DFT results

* polar orthorhombic hafnia-structured ZrO2 (210)/Zn (0001) interface: r2SCAN+rVV10 spacing 2.18 Å
* MgF2 (100)/Ag (111) interface: r2SCAN+rVV10 spacing 2.68 Å
* Pd-terminated PdCoO2 (0001)/Sb (0001) interface: r2SCAN+rVV10 spacing 2.00 Å
* zinc blende-structured SiC (110)/V (110) interface: r2SCAN+rVV10 spacing 1.77 Å
* Y2SiO5 (−111)/Re (0001) interface: r2SCAN+rVV10 spacing 2.26 Å
* LiCl (001)/Al3Sc (111) interface: r2SCAN+rVV10 spacing 2.87 Å
* TiAl(101) on Zr-ended CaZrO3(010) (orthorhombic perovskite structure): r2SCAN+rVV10 spacing 1.05 Å
* Pb(111) on LaAlO3(10−10) (rhombohedral perovskite structure): r2SCAN+rVV10 spacing 2.27 Å
* SnO2 (101)/Bi (0001) interface: r2SCAN+rVV10 spacing 2.12 Å
* WO3 (010)/Ag (111) interface: r2SCAN+rVV10 spacing 1.76 Å
* Ir(001) on LaScO3(100) (orthorhombic perovskite structure): r2SCAN+rVV10 spacing 1.58 Å
* Y2Si2O7 (111)/Sb (0001) interface: r2SCAN+rVV10 spacing 2.50 Å
* PbF2 (111)/Bi (0001) interface: r2SCAN+rVV10 spacing 2.76 Å